Calculated properties

According to r²SCAN+rVV10, TlAgCd2Cl8 [P2/m, #10] has an E_form of -1.11 eV per atom. At the r2SCAN level, MnFe4Co2Pt [I4/mmm] shows a total magnetic moment per atom of 2.43 μB per atom. According to r2SCAN, FeSi-type ruthenium monosilicide [P2_13, #198] has a direction-averaged coefficient of linear thermal expansion (CLTE) at 300 K of 5.6 ppm/K, a mean coefficient of linear thermal expansion from 300 to 1000 K of 6.2 ppm/K, a full-QHA average linear expansion coefficient α at 300 K of 5.7 ppm/K, an average Gruneisen parameter at 300 K of 1.35, an isochoric temperature derivative of pressure at 300 K of 3.7 MPa/K and a zero-point volume expansion of 0.36 % of volume. According to r²SCAN+U, AgNiCrF6 [P-31c, #163] has a hole effective mass mh* in the (001) plane of 14 m_e and an effective hole mass along the crystallographic c axis of 6.3 m_e. According to r²SCAN+SOC, holes in hafnium titanate [P1, #1] has a maximum power factor divided by relaxation time at 300 K of 11 ×10¹⁰ W/(m K² s), a maximum power factor divided by relaxation time at 600 K of 23 ×10¹⁰ W/(m K² s) and a maximum power factor divided by relaxation time at 900 K of 29 ×10¹⁰ W/(m K² s). At the r2SCAN level, NdAl3(BO3)4 [C2/c] (at 600 K) shows a percentage ratio of third-order to harmonic forces under classical thermal sampling of 16, a percentage contribution of four-phonon processes to the scattering of heat-carrying phonons of 11 and a wave-like tunneling share of κL in percent of 28. At the r²SCAN with HSE06 band edges level, interstitial O in La6WO12 [R-3] shows a (0/+2) level relative to the valence band maximum of 0.96 eV, a (0/+2) level's depth below the conduction band minimum of 3.61 eV, a (-2/0) level relative to the valence band maximum of 1.84 eV and a (-2/0) level's depth below the conduction band minimum of 2.73 eV. According to HSE06, CaSO4·2H2O [C2/c] has an ion-clamped dielectric constant of 2.35, a refr. index of 1.53, an optical anisotropy Δn of 0.015, a sub-bandgap reflectance of 0.044 and an electronic polarisability of 8.84 Å³ per formula unit. In the lab, it shows a refractive index of 1.53 (gypsum, at 589 nm) and a size of the birefringence of 0.009 (gypsum, at 589 nm, gamma minus alpha).